First-principles data

With r2SCAN, harmonic, we obtain for K₃Fe₂Co₁₀As₃₆ (P3̄) a lowest Γ-point optical phonon frequency (r2SCAN, negative if imaginary) of 103 1/cm, a r2SCAN maximum zone-center phonon frequency without the nonanalytic correction of 313 1/cm, a lowest cell-doubling phonon frequency (r2SCAN, negative if imaginary) of 59 1/cm, a wavenumber of the largest imaginary mode at the r²SCAN level (written as negative, 0 if absent) of 0 1/cm, a maximum phonon frequency (r2SCAN) of 316 1/cm and a ⟨ωph⟩ (r2SCAN) of 207 1/cm. Calculations on MgMoO₄ (P1̄) with r2SCAN, harmonic yield a lowest Γ-point optical phonon frequency (r2SCAN, negative if imaginary) of 119 1/cm, a r2SCAN maximum zone-center phonon frequency without the nonanalytic correction of 905 1/cm, a lowest cell-doubling phonon frequency (r2SCAN, negative if imaginary) of 35 1/cm, a wavenumber of the largest imaginary mode at the r²SCAN level (written as negative, 0 if absent) of 0 1/cm, a maximum phonon frequency (r2SCAN) of 928 1/cm and a ⟨ωph⟩ (r2SCAN) of 408 1/cm. With r2SCAN+rVV10, harmonic, we obtain for RuTeS (P213) a lowest Γ-point optical phonon frequency (r2SCAN, negative if imaginary) of 123 1/cm, a r2SCAN maximum zone-center phonon frequency without the nonanalytic correction of 354 1/cm, a lowest cell-doubling phonon frequency (r2SCAN, negative if imaginary) of 83 1/cm, a wavenumber of the largest imaginary mode at the r²SCAN level (written as negative, 0 if absent) of 0 1/cm, a maximum phonon frequency (r2SCAN) of 360 1/cm and a ⟨ωph⟩ (r2SCAN) of 227 1/cm.